DFT results

C15H14O5 (space group P-1) | r2SCAN+rVV10 | mean atomic volume 9.1 Å³ per atom
KMnW2O8 (space group C2/c) | r²SCAN | mean atomic volume 16.6 Å³ per atom
TiRh4Zn2Ga (space group P4/mmm) | r²SCAN | mean atomic volume 13.6 Å³ per atom
RbVOBr4 (space group C2) | r2SCAN+rVV10 | mean atomic volume 27.5 Å³ per atom
CdxZn1−xS (x = 0.625) (space group P6_3mc), random solid solution | r2SCAN+rVV10 | mean atomic volume 22.8 Å³ per atom
RuAl2 (space group I4/mmm), +1% uniaxial strain along [110] | PET-OMAD-S+D3(BJ) (machine-learned potential) | mean atomic volume 13.3 Å³ per atom
Ga5NP3As (space group Imm2) | LDA | mean atomic volume 18.2 Å³ per atom
ordered Cs0.25Rb0.25Li0.5I (space group Imm2), +2% biaxial strain in the (100) plane | MACE-MPA-0 (machine-learned potential) | mean atomic volume 44.1 Å³ per atom